* non-crystalline C0.57H0.43 (mass density 2.481 g cm⁻³): r2SCAN+rVV10 (remark: a learned potential made the glass; the glass is under strong stress; this method failed its lab check; its conductivities tend to be low) Allen-Feldman thermal conductivity (600 K) 2.42 W/(m K)
* I3K2Na [#164]: vdW-DF2 lowest optical phonon at the zone centre (negative if imaginary) 41.39 cm⁻¹